Hf$_3$Ge$_2$ (hafnium germanide) [P4/mbm] was studied in r²SCAN, where its magnetic moment per formula unit equals 0.00 μB. Within r2SCAN+rVV10, LiH$_5$TeO$_6$ [P2$_1$] is found to have a magnetic moment of 0.00 μB/formula unit. Within HSE, intermetallic MnCo$_3$ [P6$_3$/mmc] is found to have a net magnetic moment of 10.22 μB per formula unit. Within r²SCAN, NiHg [Pm-3m] is found to have a net magnetic moment of 0.00 μB/formula unit.